First-principles data

## K3Ce2NpN6 in C2/m, 237Np Mössbauer spectrum
DFT-r2SCAN results
Np isomer shift relative to NpAl2: -64 mm/s
Np Mössbauer quadrupole coupling constant e²qQ: 132.41 mm/s
principal EFG component V_zz at the Np site: 67.7 ×10²¹ V/m²
asymmetry parameter η of the Np EFG tensor: 0.01

## LaScNpO6 in P-31c, 237Np Mössbauer spectrum
DFT-r2SCAN results
Np isomer shift relative to NpAl2: -62 mm/s

## NpRh3H in Pm-3m, 237Np Mössbauer spectrum
DFT-r2SCAN results
Np isomer shift relative to NpAl2: -30 mm/s

## NpH2Br6 in Pnnm, 237Np Mössbauer spectrum
r²SCAN+rVV10 results
Np isomer shift relative to NpAl2: -1 mm/s

## Rb2NpS4 in I4/mmm, 237Np Mössbauer spectrum
r²SCAN+rVV10 results
Np isomer shift relative to NpAl2: -34 mm/s

## CsLiNpBr6 in P-31c, 237Np Mössbauer spectrum
DFT-r2SCAN results
Np isomer shift relative to NpAl2: -2 mm/s